DFT results

## orthorhombic Sc₈Fe₂In [Imm2]
r²SCAN results
largest sphere-integrated spin magnetic moment: 2.11 μB
min E(other magnetic orders) − min E(altermagnetic orders): -14 meV per magnetic atom

## β-quartz germanium(IV) oxide [P6₂22]
r²SCAN shifted to the HSE06 gap results
direct absorption onset at α = 1 μm⁻¹: 6.02 eV
computed onset–gap separation (E_onset − E_gap): 0.75 eV
direct absorption onset at α = 10 μm⁻¹: 6.42 eV
optical absorption coefficient for vertical transitions at a wavelength of 589 nm: 0.00 per μm
theoretical maximum power conversion efficiency of a 0.5 μm thick solar cell from direct absorption: 0.0 %

## YPd9In2 [P4/mmm]
r²SCAN results
bulk elastic modulus: 151 GPa

## monoclinic NaRhF₆ [C2/m]
r²SCAN results
spontaneous magnetization: 0.19 T